Simulation summary

Compound; Symmetry; System; Method; Result
half-Heusler ScAuSn; F-43m; -; a model fitted to full electron-phonon transport (PBEsol, on bands fitted to HSE06's, with spin-orbit coupling); best power factor with holes, as a mean over directions, by a model fitted to full matrix elements 64 μW/(cm K²)
C₄H₂₀B₂₀Te₄; P-1; -; r2SCAN+rVV10; "elastic constant (C24) 4.1 GPa; elastic constant (C25) -1.5 GPa; elastic constant (C26) -1.3 GPa; elastic constant (C34) 3.5 GPa; elastic constant (C35) -2.5 GPa; elastic constant (C36) -2.7 GPa"
La6IrO12; R-3; -; PBEsol+SOC; "largest spin moment on one atom 1.302 μB; largest orbital moment on one atom, in size 0.116 μB"
Dy₂S₃; Pnma; temperature: 600 K; r²SCAN; "lattice thermal conductivity 1.8 W/(m K); isotopically pure lattice thermal conductivity 1.8 W/(m K); lattice thermal conductivity in 100 nm grains 1.5 W/(m K); lattice thermal diffusivity 0.93 mm²/s; isochoric heat capacity 1.89 MJ/(m³ K); heat capacity weighted anharmonic linewidth percent of frequency 4.0"